DFT results

Within r2SCAN shifted to the HSE06 gap, CuCaF5 (space group C2/c) is found to have a static refractive index n(0) of 1.61, an electronic part of the relative permittivity (εel) of 2.60, a RI at 589 nm of 1.66, a Δn(λ → ∞) of 0.109, a Δn at 589 nm of 0.153 and an Abbe's number of 15. CrInF3 (space group C2/m) was studied in r2SCAN+U+rVV10 shifted to the HSE06 gap, where its static refractive index n(0) equals 2.58, its electronic part of the relative permittivity (εel) equals 6.65, its Δn(λ → ∞) equals 1.467, its Δn at 589 nm equals 0.752 and its E_onset (direct absorption, α = 1/μm) equals 1.61 eV.